[r2SCAN+rVV10] thallium nickel neptunium selenide TlNiNpSe3 (P21/m): unit cell volume (12 atoms) = 326.5 Å³